DFT results

Task: estimate the DFT-PBEsol result for LaTi2InC [P4/mmm] (remark: without LO-TO splitting).
Answer: maximum zone-center phonon frequency (no LO-TO splitting) 537 cm^-1

Q: What does DFT (r2SCAN) give for orthorhombic ordered LaBr2I0.5Cl0.5 [Amm2] (remark: without LO-TO splitting)?
A: The maximum zone-center phonon frequency (no LO-TO splitting) is 214 cm^-1.

Q: What does DFT-PBEsol give for Al5PBi2Sb2 [R3m] (remark: without LO-TO splitting)?
A: The maximum zone-center phonon frequency (no LO-TO splitting) is 408 cm^-1.

Q: What does DFT-PBEsol give for rhombohedral Al3 Ni1 W2 [R-3m] (remark: without LO-TO splitting)?
A: The maximum zone-center phonon frequency (no LO-TO splitting) is 602 cm^-1.